At the DFT-r2SCAN level, GaPdY (Pnma, No. 62) shows a resistivity times mean free path along worst axis of 25.0 ×10⁻¹⁶ Ω m². At the r²SCAN+rVV10 level, As2PSb (Pm, No. 6) shows a resistivity times mean free path along worst axis of 217 ×10⁻¹⁶ Ω m². At the DFT-r2SCAN level, Al4Ni15W (P4/mmm, No. 123) shows a resistivity times mean free path along worst axis of 70.8 ×10⁻¹⁶ Ω m² and a spin polarisation of current of 12 %. At the DFT-r2SCAN level, Cu3NiY3 (C2/m, No. 12) shows a resistivity times mean free path along worst axis of 27.9 ×10⁻¹⁶ Ω m². According to DFT-r2SCAN, AsTiV (Pnma, No. 62) has a resistivity times mean free path along worst axis of 26.6 ×10⁻¹⁶ Ω m². According to DFT-r2SCAN, Mg2P2Rh5Sn (P4/mbm, No. 127) has a resistivity times mean free path along worst axis of 39.4 ×10⁻¹⁶ Ω m². According to DFT-r2SCAN, CoHf2Ir (P4/mmm, No. 123) has a resistivity times mean free path along worst axis of 53.4 ×10⁻¹⁶ Ω m² and a spin polarisation of current of 25 %. According to DFT-r2SCAN, NbRh5Zn2 (I4/mmm, No. 139) has a resistivity times mean free path along worst axis of 14.2 ×10⁻¹⁶ Ω m². At the DFT-r2SCAN level, La2Ir4Ga3Ge (P-4m2) shows a resistivity times mean free path along worst axis of 30.5 ×10⁻¹⁶ Ω m². At the DFT-r2SCAN level, Sc6GeP2Se3 (C2/m) shows a resistivity times mean free path along worst axis of 25.8 ×10⁻¹⁶ Ω m². At the DFT-r2SCAN level, As2CaMnRh (I-4m2, No. 119) shows a resistivity times mean free path along worst axis of 33.6 ×10⁻¹⁶ Ω m². At the DFT-r2SCAN level, CrPt5 (P-62m, No. 189) shows a resistivity times mean free path along worst axis of 11.6 ×10⁻¹⁶ Ω m². According to DFT-r2SCAN, Pt2Sn5 (R-3m, No. 166) has a resistivity times mean free path along worst axis of 17.2 ×10⁻¹⁶ Ω m². According to DFT-r2SCAN, Fe5Nb4Zn (P4/mmm, No. 123) has a resistivity times mean free path along worst axis of 104 ×10⁻¹⁶ Ω m². At the DFT-r2SCAN level, CaAgSn2 (Cmcm) shows a resistivity times mean free path along worst axis of 65.7 ×10⁻¹⁶ Ω m². At the DFT-r2SCAN level, MoRuV2 (P4/mmm, No. 123) shows a resistivity times mean free path along worst axis of 13.7 ×10⁻¹⁶ Ω m².